In2Ga3As4Sb [R3m, #160], biaxial ε∥ = -1%, (0001) plane
functional: GFN1-xTB (tight binding)
strain energy: 1.553 meV per atom
average in-plane stress (tensile positive): -0.980 GPa

CuPN2 [I-42d, #122], uniaxially strained by -1.2% along [001]
functional: PBEsol
strain energy: 0.916 meV per atom
σ (uniaxial, tension positive): -2.559 GPa

2H-germanium, under +4.5% shear between [0001] and [11-20]
functional: MACE-MPA-0+D3(BJ) (machine-learned potential)
strain energy: 6.039 meV per atom
shear stress component: 1.852 GPa

In2Ga2As3Sb [P3m1], +0.8% uniaxial strain along [1-100]
functional: GFN1-xTB (tight binding)
strain energy: 0.132 meV per atom
σ (uniaxial, tension positive): 0.308 GPa

CsRbBrI [P4/mmm, #123], uniaxially strained by -2% along [100]
functional: PBEsol
strain energy: 0.602 meV per atom
σ (uniaxial, tension positive): -0.173 GPa

zinc-blende aluminium phosphide [F-43m, #216], ε = +2% along [110], all other strain components zero
functional: PBEsol+D3
strain energy: 3.827 meV per atom
σ (uniaxial, tension positive): 3.062 GPa

PbCl2 [P21/m], +1.5% biaxial strain in the (100) plane
functional: r2SCAN
strain energy: 1.312 meV per atom
average in-plane stress (tensile positive): 0.451 GPa

Ga2TeS [P-3m1], +0.8% uniaxial strain along [1-100]
functional: rev-vdW-DF2
strain energy: 0.238 meV per atom
σ (uniaxial, tension positive): 0.529 GPa

InAlN2 [R3m, #160], biaxial ε∥ = -1.6%, (10-10) plane
functional: PBEsol
strain energy: 6.764 meV per atom
average in-plane stress (tensile positive): -5.149 GPa

palladium, ε = +3.6% along [110], all other strain components zero
functional: EAM (force field)
strain energy: 14.21 meV per atom
σ (uniaxial, tension positive): 8.136 GPa

C8H6S2 [P21/c], +1.2% shear strain between [001] and [010]
functional: rVV10
strain energy: 0.048 meV per atom
shear stress component: 0.078 GPa

TiGeO4 [I-4m2, #119], biaxial ε∥ = +1.2%, (001) plane
functional: rigid-ion Morse (force field)
strain energy: 3.226 meV per atom
average in-plane stress (tensile positive): 3.942 GPa

NaCaLuH6 [P-6, #174], biaxial ε∥ = -1.5%, (0001) plane
functional: PET-OMat-S (machine-learned potential)
strain energy: 1.728 meV per atom
average in-plane stress (tensile positive): -1.702 GPa

SiGe [P-6m2, #187], under +2.4% shear between [0001] and [11-20]
functional: PBEsol
strain energy: 1.794 meV per atom
shear stress component: 1.113 GPa

TaW3Mo4 [Pmmm], +1.5% biaxial strain in the (100) plane
functional: PBEsol
remark: doubtful
strain energy: 12.57 meV per atom

MgScNO [P4/mmm, #123], uniaxially strained by +1.2% along [001]
functional: PET-MAD-S 1.6 (machine-learned potential)
strain energy: 1.286 meV per atom
σ (uniaxial, tension positive): 3.288 GPa

β-tungsten monoboride [Cmcm, #63], uniaxially strained by +2.4% along [010]
functional: PET-OMat-S (machine-learned potential)
strain energy: 5.245 meV per atom
σ (uniaxial, tension positive): 6.281 GPa

Fr2NbOF5 [I4mm, #107], uniaxially strained by -1.5% along [100]
functional: r²SCAN+rVV10
strain energy: 0.232 meV per atom
σ (uniaxial, tension positive): -0.252 GPa

hexagonal URe2, uniaxially strained by +3% along [0001]
functional: MACE-MPA-0 (machine-learned potential)
strain energy: 9.808 meV per atom
σ (uniaxial, tension positive): 5.389 GPa

MgZnHfTiN4 [P2/m, #10], biaxial ε∥ = -1.2%, (001) plane
functional: PBEsol
strain energy: 4.405 meV per atom
average in-plane stress (tensile positive): -5.785 GPa

MgPd4Ag4 [I4/mmm, #139], biaxial ε∥ = +1.5%, (110) plane
functional: MACE-MPA-0 (machine-learned potential)
strain energy: 2.104 meV per atom
average in-plane stress (tensile positive): 1.279 GPa

21R-carborundum, uniaxially strained by +3.6% along [1-100]
functional: PBEsol
strain energy: 18.65 meV per atom
σ (uniaxial, tension positive): 15.90 GPa

Cu2AlBSe4 [I-4, #82], uniaxially strained by -3% along [001]
functional: PBEsol
strain energy: 3.551 meV per atom
σ (uniaxial, tension positive): -1.937 GPa

KAu2P [I-42d], -0.75% biaxial strain in the (001) plane
functional: TPSS
remark: doubtful
strain energy: 0.292 meV per atom
average in-plane stress (tensile positive): -0.187 GPa

hafnium monosulfide [I41md, #109], biaxial ε∥ = -3%, (001) plane
functional: r2SCAN
strain energy: 33.45 meV per atom
average in-plane stress (tensile positive): -10.85 GPa

Mg2CdSe2Te [Cmc21, #36], uniaxially strained by -2% along [100]
functional: PBEsol
strain energy: 1.450 meV per atom
σ (uniaxial, tension positive): -0.811 GPa

calcia, biaxial ε∥ = -2.4%, (110) plane
functional: HSE06
remark: doubtful
strain energy: 12.92 meV per atom

half-Heusler ZrCoBi, uniaxially strained by -2% along [110]
functional: r2SCAN
strain energy: 4.090 meV per atom
σ (uniaxial, tension positive): -3.330 GPa

BaMgBiF [P4/nmm, #129], biaxial ε∥ = +2%, (001) plane
functional: r²SCAN+D3(BJ)
strain energy: 4.333 meV per atom
average in-plane stress (tensile positive): 1.283 GPa

TiNiGe [Pnma, #62], uniaxially strained by -1% along [010]
functional: PBEsol
strain energy: 0.781 meV per atom
σ (uniaxial, tension positive): -1.782 GPa

gamma-CuTi-type TiAg, uniaxially strained by -0.8% along [110]
functional: PET-OMAD-S (machine-learned potential)
strain energy: 0.064 meV per atom
σ (uniaxial, tension positive): -0.159 GPa

CrB-type YGe [Cmcm], -3.6% uniaxial strain along [100]
functional: PBEsol
remark: doubtful
strain energy: 11.17 meV per atom